Calculated properties

RbTl2TmCl6 (R-3) by r2SCAN+rVV10 -> m_e* (DOS) 0.92 m_0, effective density of states in the conduction band at 300 K 2.2e+19 cm⁻³, energy difference between the first and second conduction bands 0.67 eV, hole effective mass m_p* 3.1 m_0, density-of-states mass m_d* for holes 3.3 m_0, 300 K effective density of valence-band states N_V 1.5e+20 cm⁻³
Ca5MgS6 (C2/m, monoclinic) by r²SCAN -> m_e* (DOS) 1.1 m_0, effective density of states in the conduction band at 300 K 2.8e+19 cm⁻³, energy difference between the first and second conduction bands 0.63 eV, hole effective mass m_p* 0.97 m_0, density-of-states mass m_d* for holes 1.7 m_0, 300 K effective density of valence-band states N_V 5.3e+19 cm⁻³
ordered Cs0.8K0.2F (I4/m, tetragonal) by r²SCAN -> m_e* (DOS) 0.44 m_0, effective density of states in the conduction band at 300 K 7.4e+18 cm⁻³, energy difference between the first and second conduction bands 1.00 eV, hole effective mass m_p* 2.7 m_0, density-of-states mass m_d* for holes 6.6 m_0, 300 K effective density of valence-band states N_V 4.3e+20 cm⁻³
RbHgPdF6 (C2, monoclinic) by r²SCAN -> m_e* (DOS) 14 m_0, effective density of states in the conduction band at 300 K 1.2e+21 cm⁻³, energy distance to the next-lowest conduction band with the same spin orientation 0.95 eV, spin splitting between the conduction band edges 0.27 eV, hole effective mass m_p* 39 m_0, density-of-states mass m_d* for holes 16 m_0
KBeInF6 (P21/m) by r²SCAN -> m_e* (DOS) 0.74 m_0, effective density of states in the conduction band at 300 K 1.6e+19 cm⁻³, energy difference between the first and second conduction bands 2.11 eV, hole effective mass m_p* 11 m_0, density-of-states mass m_d* for holes 11 m_0, 300 K effective density of valence-band states N_V 9.4e+20 cm⁻³
Tl3Er2TmTe6 (C2/m, monoclinic) by r2SCAN+rVV10 -> m_e* (DOS) 2.9 m_0, effective density of states in the conduction band at 300 K 1.2e+20 cm⁻³, energy difference between the first and second conduction bands 0.08 eV, hole effective mass m_p* 0.22 m_0, density-of-states mass m_d* for holes 0.22 m_0, 300 K effective density of valence-band states N_V 2.6e+18 cm⁻³
Sr2Cu5F14 (C2/c, monoclinic) by r²SCAN -> m_e* (DOS) 15 m_0, effective density of states in the conduction band at 300 K 1.5e+21 cm⁻³, energy distance to the next-lowest conduction band with the same spin orientation 0.14 eV, density-of-states mass m_d* for holes 17 m_0, 300 K effective density of valence-band states N_V 1.7e+21 cm⁻³, energy offset ΔE to the next same-spin valence band 0.24 eV
Ca6PN2I3 (C2/m, monoclinic) by r2SCAN+rVV10 -> m_e* (DOS) 1.4 m_0, effective density of states in the conduction band at 300 K 4.3e+19 cm⁻³, energy difference between the first and second conduction bands 0.31 eV, hole effective mass m_p* 11 m_0, density-of-states mass m_d* for holes 14 m_0, 300 K effective density of valence-band states N_V 1.3e+21 cm⁻³
SrFeRuO6 (P312, trigonal) by r2SCAN+U -> m_e* (DOS) 10 m_0, effective density of states in the conduction band at 300 K 8.1e+20 cm⁻³, energy distance to the next-lowest conduction band with the same spin orientation 0.22 eV, hole effective mass m_p* 1.9 m_0, density-of-states mass m_d* for holes 3.7 m_0, 300 K effective density of valence-band states N_V 1.8e+20 cm⁻³
Y2S6O21 (P-1, triclinic) by r²SCAN -> m_e* (DOS) 4.0 m_0, effective density of states in the conduction band at 300 K 2e+20 cm⁻³, energy difference between the first and second conduction bands 0.08 eV, hole effective mass m_p* 47 m_0, density-of-states mass m_d* for holes 14 m_0, 300 K effective density of valence-band states N_V 1.4e+21 cm⁻³
Rb2UO2Cl4·2H2O (P-1, triclinic) by r²SCAN -> m_e* (DOS) 39 m_0, effective density of states in the conduction band at 300 K 6e+21 cm⁻³, energy difference between the first and second conduction bands 0.15 eV, hole effective mass m_p* 4.3 m_0, density-of-states mass m_d* for holes 4.5 m_0, 300 K effective density of valence-band states N_V 2.4e+20 cm⁻³
Sr2FeF7 (P2_1/c, monoclinic) by r2SCAN+U -> m_e* (DOS) 50 m_0, effective density of states in the conduction band at 300 K 8.8e+21 cm⁻³, energy distance to the next-lowest conduction band with the same spin orientation 0.00 eV, density-of-states mass m_d* for holes 26 m_0, 300 K effective density of valence-band states N_V 3.4e+21 cm⁻³, energy offset ΔE to the next same-spin valence band 0.00 eV
NaAlF4 (Cmcm) by r²SCAN -> m_e* (DOS) 0.58 m_0, effective density of states in the conduction band at 300 K 1.1e+19 cm⁻³, energy difference between the first and second conduction bands 2.65 eV, hole effective mass m_p* 3.6 m_0, density-of-states mass m_d* for holes 8.8 m_0, 300 K effective density of valence-band states N_V 6.5e+20 cm⁻³
zinc chromite (Fd-3m, cubic) by r2SCAN+U -> m_e* (DOS) 1.2 m_0, effective density of states in the conduction band at 300 K 3.3e+19 cm⁻³, energy distance to the next-lowest conduction band with the same spin orientation 0.05 eV, hole effective mass m_p* 3.9 m_0, density-of-states mass m_d* for holes 4.7 m_0, 300 K effective density of valence-band states N_V 2.5e+20 cm⁻³
La2MgCrO6 (P-1) by r2SCAN+U -> m_e* (DOS) 3.9 m_0, effective density of states in the conduction band at 300 K 1.9e+20 cm⁻³, energy distance to the next-lowest conduction band with the same spin orientation 1.43 eV, hole effective mass m_p* 6.2 m_0, density-of-states mass m_d* for holes 10 m_0, 300 K effective density of valence-band states N_V 8.1e+20 cm⁻³
LuAlO3 (I4/mcm) by r²SCAN -> m_e* (DOS) 0.73 m_0, effective density of states in the conduction band at 300 K 1.6e+19 cm⁻³, energy difference between the first and second conduction bands 0.98 eV, hole effective mass m_p* 3.1 m_0, density-of-states mass m_d* for holes 12 m_0, 300 K effective density of valence-band states N_V 9.8e+20 cm⁻³
C21H15BiO6 (R3, rhombohedral) by r2SCAN+rVV10 -> m_e* (DOS) 6.2 m_0, effective density of states in the conduction band at 300 K 3.9e+20 cm⁻³, energy difference between the first and second conduction bands 0.01 eV, hole effective mass m_p* 3.7 m_0, density-of-states mass m_d* for holes 10 m_0, 300 K effective density of valence-band states N_V 8e+20 cm⁻³
rubidium hexafluorostannate (P-3m1, trigonal) by r²SCAN -> m_e* (DOS) 0.67 m_0, effective density of states in the conduction band at 300 K 1.4e+19 cm⁻³, energy difference between the first and second conduction bands 4.06 eV, hole effective mass m_p* 19 m_0, density-of-states mass m_d* for holes 33 m_0, 300 K effective density of valence-band states N_V 4.7e+21 cm⁻³
AgPt(SO4)2 (C2/m, monoclinic) by r²SCAN -> m_e* (DOS) 3.8 m_0, effective density of states in the conduction band at 300 K 1.9e+20 cm⁻³, energy distance to the next-lowest conduction band with the same spin orientation 0.31 eV, hole effective mass m_p* 2.4 m_0, density-of-states mass m_d* for holes 3.4 m_0, 300 K effective density of valence-band states N_V 1.6e+20 cm⁻³
GaV2O5 (C2/c, monoclinic) by r2SCAN+U -> m_e* (DOS) 2.3 m_0, effective density of states in the conduction band at 300 K 8.6e+19 cm⁻³, energy distance to the next-lowest conduction band with the same spin orientation 0.23 eV, hole effective mass m_p* 3.0 m_0, density-of-states mass m_d* for holes 5.3 m_0, 300 K effective density of valence-band states N_V 3.1e+20 cm⁻³
La3MoO7 (Pmn2_1, orthorhombic) by r2SCAN+U -> m_e* (DOS) 5.1 m_0, effective density of states in the conduction band at 300 K 2.9e+20 cm⁻³, energy distance to the next-lowest conduction band with the same spin orientation 0.00 eV, spin splitting between the conduction band edges 0.43 eV, hole effective mass m_p* 4.7 m_0, density-of-states mass m_d* for holes 2.5 m_0
K3Cd2ZnF9 (P-3m1) by r²SCAN -> m_e* (DOS) 0.47 m_0, effective density of states in the conduction band at 300 K 8.2e+18 cm⁻³, energy difference between the first and second conduction bands 2.82 eV, hole effective mass m_p* 1.2 m_0, density-of-states mass m_d* for holes 7.6 m_0, 300 K effective density of valence-band states N_V 5.2e+20 cm⁻³
CuAsOSe (P2_1, monoclinic) by r²SCAN -> m_e* (DOS) 1.7 m_0, effective density of states in the conduction band at 300 K 5.6e+19 cm⁻³, energy difference between the first and second conduction bands 0.15 eV, hole effective mass m_p* 1.4 m_0, density-of-states mass m_d* for holes 2.6 m_0, 300 K effective density of valence-band states N_V 1e+20 cm⁻³
PbFCl-type calcium hydride chloride (P4/nmm, tetragonal) by r²SCAN -> m_e* (DOS) 0.70 m_0, effective density of states in the conduction band at 300 K 1.5e+19 cm⁻³, energy difference between the first and second conduction bands 1.06 eV, hole effective mass m_p* 5.6 m_0, density-of-states mass m_d* for holes 8.1 m_0, 300 K effective density of valence-band states N_V 5.7e+20 cm⁻³